Computed values

Sn2Be2As3P in No. 5
functional: r²SCAN
volume of the unit cell: 346.1 Å³
number of formula units Z: 2

Pt8Ti in No. 139
functional: MEAM (force field)
unit-cell volume (18 atoms): 272.9 Å³

BiNi2Te in No. 187
functional: r²SCAN
volume of the conventional unit cell (Z = 1): 74.84 Å³
volume per atom: 18.71 Å³

B4N2PAs in No. 156
functional: MACE-MPA-0 (machine-learned potential)
unit cell volume: 75.91 Å³
number of formula units Z: 1

Co2W2BP in No. 31
functional: PBEsol
cell volume V: 131.6 Å³
number of formula units Z: 2

K2LiRhH6 in Fm-3m
functional: HSE06
cell volume V: 479.8 Å³
number of formula units Z: 4
volume per atom: 11.99 Å³

OsSm3 in No. 62
functional: r²SCAN
unit cell volume (16 atoms): 452.6 Å³
volume per atom: 28.29 Å³

GaInO3 in No. 15
functional: PBEsol
unit cell volume: 494.2 Å³
number of atoms in the cell: 40
volume per atom: 12.35 Å³

Nb3Hf2N5 in No. 166
functional: PET-OMAD-S (machine-learned potential)
cell volume V (hexagonal axes, Z = 3): 324.6 Å³

Ni2DyP2 in No. 139
functional: PBEsol
unit cell volume (Z = 2): 136.0 Å³

SnAg5 in No. 155
functional: PET-OMAD-S (machine-learned potential)
unit cell volume (hexagonal axes): 315.1 Å³
number of atoms in the cell: 18

SnGeSb2Se5 in No. 160
functional: LDA
volume of the unit cell (hexagonal axes, 27 atoms): 684.7 Å³
volume per atom: 25.36 Å³

BaCdPBr in R3m
functional: rev-vdW-DF2
volume of the conventional unit cell (hexagonal axes, 12 atoms): 367.6 Å³

ScCeBa2O6 in No. 87
functional: r²SCAN
volume of the conventional unit cell (20 atoms): 314.6 Å³
volume per atom: 15.73 Å³

Mo2W2Nb in No. 42
functional: MACE-MPA-0 (machine-learned potential)
unit cell volume (20 atoms): 326.3 Å³

HfCaO3 in No. 148
functional: HSE06
volume of the unit cell (hexagonal axes, Z = 6): 403.9 Å³
volume per atom: 13.46 Å³

AlMo3 in No. 71
functional: HSE06
unit-cell volume: 121.3 Å³
number of atoms in the cell: 8

AlGaS3 in No. 161
functional: MS-PBEl
cell volume (hexagonal axes): 536.5 Å³
number of atoms in the cell: 30
volume per atom: 17.88 Å³

LiGeI3 in Cm
functional: r2SCAN+D4
cell volume V (Z = 2): 382.0 Å³

ZrLaB4 in No. 191
functional: PBEsol
volume of the unit cell: 69.95 Å³
number of atoms in the cell: 6

Fe2MnB in No. 62
functional: PBE
cell volume (Z = 4): 152.0 Å³

WK3O5 in No. 15
functional: r2SCAN+U
unit cell volume: 658.8 Å³
number of atoms in the cell: 36

InNiAuMn in No. 216
functional: PET-OMat-S (machine-learned potential)
volume of the unit cell (16 atoms): 256.9 Å³
volume per atom: 16.06 Å³

Nb2CuLiO6 in No. 146
functional: r²SCAN
cell volume V (hexagonal axes, Z = 3): 325.5 Å³
volume per atom: 10.85 Å³